We ran DFT (r2SCAN) on monoclinic Y$_{2}$Rh$_{2}$Sn (C2/c) and found that its intraband plasma frequency is 2.92 eV, its √⟨v_F²⟩ is 3.14 ×10⁵ m/s, its λ × ρ$_{0}$ is 19.6 ×10⁻¹⁶ Ω m², its smallest principal plasma frequency is 2.23 eV, its max. plasma freq. is 3.44 eV and its resistivity scaling figure of merit ρλ for the best axis is 14.9 ×10⁻¹⁶ Ω m².
When CaHfZr2N4 (Imma) is calculated with DFT (r2SCAN), the intraband plasma frequency is 5.53 eV, the √⟨v_F²⟩ is 8.17 ×10⁵ m/s, the λ × ρ$_{0}$ is 13.7 ×10⁻¹⁶ Ω m², the smallest principal plasma frequency is 5.33 eV, the max. plasma freq. is 5.78 eV and the resistivity scaling figure of merit ρλ for the best axis is 12.8 ×10⁻¹⁶ Ω m².
When trigonal Ba$_{3}$MgIr$_{2}$O$_{9}$ (P$\bar{3}$m1) is calculated with DFT (r2SCAN), the intraband plasma frequency is 1.79 eV, the √⟨v_F²⟩ is 3.07 ×10⁵ m/s, the λ × ρ$_{0}$ is 47.4 ×10⁻¹⁶ Ω m², the smallest principal plasma frequency is 0.12 eV, the max. plasma freq. is 2.19 eV and the resistivity scaling figure of merit ρλ for the best axis is 31.7 ×10⁻¹⁶ Ω m².
We ran DFT (r2SCAN) on tetragonal Mn$_{3}$Ni$_{9}$Ga$_{4}$ (P4/mmm) and found that its intraband plasma frequency is 5.65 eV, its √⟨v_F²⟩ is 6.07 ×10⁵ m/s, its λ × ρ$_{0}$ is 11.2 ×10⁻¹⁶ Ω m², its smallest principal plasma frequency is 5.40 eV, its max. plasma freq. is 6.13 eV and its resistivity scaling figure of merit ρλ for the best axis is 9.03 ×10⁻¹⁶ Ω m².
We ran DFT (r2SCAN) on Ta2Co2Pd (P4/mbm) and found that its intraband plasma frequency is 2.86 eV, its √⟨v_F²⟩ is 3.29 ×10⁵ m/s, its λ × ρ$_{0}$ is 21.3 ×10⁻¹⁶ Ω m², its smallest principal plasma frequency is 2.28 eV, its max. plasma freq. is 3.76 eV and its resistivity scaling figure of merit ρλ for the best axis is 13.8 ×10⁻¹⁶ Ω m².
We ran DFT (r2SCAN) on hexagonal HfBeSi (P6$_{3}$/mmc) and found that its intraband plasma frequency is 2.80 eV, its √⟨v_F²⟩ is 6.11 ×10⁵ m/s, its λ × ρ$_{0}$ is 41.0 ×10⁻¹⁶ Ω m², its smallest principal plasma frequency is 2.79 eV, its max. plasma freq. is 2.81 eV and its resistivity scaling figure of merit ρλ for the best axis is 40.1 ×10⁻¹⁶ Ω m².
When tetragonal Ca$_{2}$NiPt$_{4}$Ge$_{3}$ (P$\bar{4}$m2) is calculated with DFT (r2SCAN), the intraband plasma frequency is 3.55 eV, the √⟨v_F²⟩ is 3.71 ×10⁵ m/s, the λ × ρ$_{0}$ is 15.7 ×10⁻¹⁶ Ω m², the smallest principal plasma frequency is 2.70 eV, the max. plasma freq. is 3.91 eV and the resistivity scaling figure of merit ρλ for the best axis is 13.0 ×10⁻¹⁶ Ω m².
When orthorhombic Ti$_{3}$Pd$_{2}$Al$_{3}$ (Immm) is calculated with DFT (r2SCAN), the intraband plasma frequency is 2.53 eV, the √⟨v_F²⟩ is 2.77 ×10⁵ m/s, the λ × ρ$_{0}$ is 23.4 ×10⁻¹⁶ Ω m², the smallest principal plasma frequency is 2.06 eV, the max. plasma freq. is 3.12 eV and the resistivity scaling figure of merit ρλ for the best axis is 15.9 ×10⁻¹⁶ Ω m².
When Sr3Ag3Zn8 (Immm) is calculated with DFT (r2SCAN), the intraband plasma frequency is 4.39 eV, the √⟨v_F²⟩ is 5.67 ×10⁵ m/s, the λ × ρ$_{0}$ is 16.2 ×10⁻¹⁶ Ω m², the smallest principal plasma frequency is 3.85 eV, the max. plasma freq. is 4.95 eV and the resistivity scaling figure of merit ρλ for the best axis is 13.1 ×10⁻¹⁶ Ω m².
When YMgGa4 (Immm) is calculated with DFT (r2SCAN), the intraband plasma frequency is 4.94 eV, the √⟨v_F²⟩ is 7.77 ×10⁵ m/s, the λ × ρ$_{0}$ is 16.4 ×10⁻¹⁶ Ω m², the smallest principal plasma frequency is 3.82 eV, the max. plasma freq. is 5.67 eV and the resistivity scaling figure of merit ρλ for the best axis is 12.8 ×10⁻¹⁶ Ω m².
When cubic KPu$_{4}$Cl$_{12}$ (Im$\bar{3}$) is calculated with r2SCAN+U, the intraband plasma frequency is 0.46 eV, the √⟨v_F²⟩ is 0.65 ×10⁵ m/s, the λ × ρ$_{0}$ is 161 ×10⁻¹⁶ Ω m² and the transport spin polarization P$_{t}$ is 100 %.
We ran DFT (r2SCAN) on tetragonal BiZr$_{2}$O$_{2}$ (I4/mmm) and found that its intraband plasma frequency is 2.89 eV, its √⟨v_F²⟩ is 4.10 ×10⁵ m/s, its λ × ρ$_{0}$ is 25.9 ×10⁻¹⁶ Ω m², its smallest principal plasma frequency is 1.83 eV, its max. plasma freq. is 3.29 eV and its resistivity scaling figure of merit ρλ for the best axis is 20.2 ×10⁻¹⁶ Ω m².
We ran DFT (r2SCAN) on orthorhombic VFe$_{14}$Ga (Cmmm) and found that its intraband plasma frequency is 3.86 eV, its √⟨v_F²⟩ is 3.93 ×10⁵ m/s, its λ × ρ$_{0}$ is 15.3 ×10⁻¹⁶ Ω m², its smallest principal plasma frequency is 3.66 eV, its max. plasma freq. is 4.09 eV and its resistivity scaling figure of merit ρλ for the best axis is 13.0 ×10⁻¹⁶ Ω m².
When orthorhombic VPd$_{4}$Cu (Pmmm) is calculated with DFT (r2SCAN), the intraband plasma frequency is 3.42 eV, the √⟨v_F²⟩ is 3.30 ×10⁵ m/s, the λ × ρ$_{0}$ is 15.2 ×10⁻¹⁶ Ω m², the smallest principal plasma frequency is 2.88 eV, the max. plasma freq. is 4.13 eV and the resistivity scaling figure of merit ρλ for the best axis is 12.2 ×10⁻¹⁶ Ω m².
We ran DFT (r2SCAN) on cubic Y$_{4}$NiAl$_{12}$ (Im$\bar{3}$m) and found that its intraband plasma frequency is 3.21 eV, its √⟨v_F²⟩ is 4.75 ×10⁵ m/s and its λ × ρ$_{0}$ is 24.9 ×10⁻¹⁶ Ω m².
When Mn2FeSnN (P4/mmm) is calculated with DFT (r2SCAN), the intraband plasma frequency is 3.64 eV, the √⟨v_F²⟩ is 4.37 ×10⁵ m/s, the λ × ρ$_{0}$ is 17.5 ×10⁻¹⁶ Ω m², the smallest principal plasma frequency is 3.51 eV, the max. plasma freq. is 3.71 eV and the resistivity scaling figure of merit ρλ for the best axis is 17.1 ×10⁻¹⁶ Ω m².